We ran r2SCAN on rhombohedral NiTa8C4S8 (R-3m) and found that its net moment per formula unit is 1.66 μB.